Computed values

* orthorhombic CaPd2Sn (Pmmn): r²SCAN volume of the conventional unit cell 170.0 Å³, number of formula units Z 2
* rhombohedral Na3In3CrO8 (R-3m): r²SCAN+U volume of the unit cell (hexagonal axes, 45 atoms) 568.4 Å³, volume per atom 12.63 Å³